DFT results

* Co2ScZn (Fm-3m): r2SCAN volume of the conventional unit cell 214.9 Å³, number of formula units Z 4
* delafossite copper aluminum dioxide (R-3m): r2SCAN volume of the conventional unit cell (hexagonal axes, 12 atoms) 118.8 Å³, volume per atom 9.900 Å³
* F6H3LiMg (R-3m): PBE volume of the conventional unit cell (hexagonal axes, Z = 3) 395.7 Å³
* ordered AlP0.5As0.5 (C2/m): PET-OMAD-S (machine-learned potential) volume of the conventional unit cell (16 atoms) 356.8 Å³
* CrO6Sn2 (Pbcn): r2SCAN+U+rVV10 volume of the conventional unit cell (36 atoms) 393.8 Å³
* Ru10TaTi (Pmmm): SevenNet-0 (machine-learned potential) volume of the conventional unit cell (12 atoms) 174.6 Å³, volume per atom 14.55 Å³
* C2GaZr4 (P6_3/mmc): r2SCAN+rVV10 volume of the conventional unit cell (Z = 2) 238.3 Å³
* Ca6NSSn2 (Fm-3m): r2SCAN+rVV10 volume of the conventional unit cell (Z = 4) 1037 Å³